- Nb in Fddd, (010)-plane biaxial strain: +1.5%: PET-OMAD-S (machine-learned potential) lowest optical phonon at the zone centre (negative if imaginary) 43.23 cm⁻¹
- Al3BAs3Sb in P3m1, in the unit cell of Al3BP3Sb: r2SCAN lowest optical phonon at the zone centre (negative if imaginary) 35.23 cm⁻¹
- Sr2PtAl in R3m, -1% [11-20] uniaxial strain: MACE-MPA-0 (machine-learned potential) lowest optical phonon at the zone centre (negative if imaginary) 72.94 cm⁻¹
- In4N3As in P3m1, -2.4% uniaxial strain along [0001]: PBEsol lowest optical phonon at the zone centre (negative if imaginary) 30.30 cm⁻¹